When AgH6LiNaRh [F-43m] is calculated with PET-OMAD-S (machine-learned potential), the cell volume V is 345.0 Å³ and the number of atoms in the cell is 40.
We ran DFT (PBEsol) on Au2InSb [R-3m] and found that its cell volume V (hexagonal axes, Z = 3) is 267.0 Å³.